We ran r2SCAN+rVV10 on orthorhombic C<sub>6</sub>H<sub>5</sub>BrN<sub>2</sub>O<sub>2</sub> (Pna2<sub>1</sub>, No. 33) and found that its m*<sub>h</sub>,∥c is 1.6 mₑ.